Q: What does r2SCAN give for TiWO4 in I41md?
A: The unit cell volume is 262.1 Å³ and the number of atoms in the cell is 24.

Q: What does r2SCAN give for ordered Cd0.125Hg0.875S0.625Se0.375 in P3m1?
A: The unit cell volume (16 atoms) is 437.8 Å³.

Q: What does PBE give for Al4PAs2Sb in Amm2?
A: The unit cell volume is 389.9 Å³ and the number of atoms in the cell is 16.

Task: estimate the r²SCAN+rVV10 result for Sn4InSb7 in P-3m1.
Answer: unit cell volume 348.1 Å³ and number of formula units Z 1

Task: estimate the r²SCAN+rVV10 result for ZrMo3Se2Te6 in P3m1.
Answer: unit cell volume 308.0 Å³ and number of atoms in the cell 12

Task: estimate the r²SCAN+rVV10 result for Si3BP5 in Cm.
Answer: unit cell volume (144 atoms) 2788 Å³

Q: What does MACE-MPA-0 (machine-learned potential) give for Cs2TeCl6 (cesium hexachlorotellurate(IV)) in Fm-3m?
A: The unit cell volume (Z = 4) is 1295 Å³ and the volume per atom is 35.97 Å³.

Q: What does PBEsol give for ZnScAlSe2Te2 in C2?
A: The unit cell volume (14 atoms) is 399.2 Å³ and the volume per atom is 28.52 Å³.

Q: What does PBE0 give for L12 FePd3 in Pm-3m?
A: The unit cell volume is 57.96 Å³ and the number of formula units Z is 1.

Q: What does r2SCAN give for Bi2GaBaLi in I-4m2?
A: The unit cell volume (Z = 2) is 299.4 Å³.

Task: estimate the LDA result for Co8N in Fm-3m.
Answer: unit cell volume (Z = 4) 345.3 Å³

Q: What does PBEsol+D3(BJ) give for Al8Ge in I4/mmm?
A: The unit cell volume (Z = 2) is 284.4 Å³.

Task: estimate the r²SCAN+rVV10 result for La2SeI4 in C2/m.
Answer: unit cell volume 490.4 Å³ and number of atoms in the cell 14

Task: estimate the r2SCAN result for gamma-indium(II) selenide.
Answer: unit cell volume (hexagonal axes, Z = 6) 369.2 Å³

Q: What does PBEsol give for PtCuPd4Fe2 in Cmmm?
A: The unit cell volume is 218.7 Å³ and the number of atoms in the cell is 16.

Task: estimate the PBE result for CuBa in P6_3/mmc.
Answer: unit cell volume 289.0 Å³ and number of atoms in the cell 8

Q: What does r²SCAN+rVV10 give for Ta2GeC in R3m?
A: The unit cell volume (hexagonal axes, Z = 3) is 167.9 Å³ and the volume per atom is 13.99 Å³.

Task: estimate the r²SCAN+U+rVV10 result for MoLiCs2Cl6 in Imm2.
Answer: unit cell volume (40 atoms) 1094 Å³

Q: What does revPBE+D3 give for B2 MgLa in Pm-3m?
A: The unit cell volume (Z = 1) is 58.56 Å³.

Q: What does r²SCAN+rVV10 give for TiC2N6H12F6 in C2/m?
A: The unit cell volume is 503.3 Å³, the number of formula units Z is 2 and the volume per atom is 9.320 Å³.

Q: What does PBEsol give for Cu5Nb3 in P4/mmm?
A: The unit cell volume (8 atoms) is 109.6 Å³ and the volume per atom is 13.70 Å³.

Task: estimate the HSE06 result for Bi2Ge2O7 in C2/m.
Answer: unit cell volume 328.5 Å³, number of atoms in the cell 22 and volume per atom 14.93 Å³

Task: estimate the r2SCAN result for ZnBa3Sb2O9 in P6_3/mmc.
Answer: unit cell volume 431.7 Å³ and number of formula units Z 2

Task: estimate the optB86b-vdW result for PbSrSb2O4Cl2 in Amm2.
Answer: unit cell volume 373.6 Å³ and number of atoms in the cell 20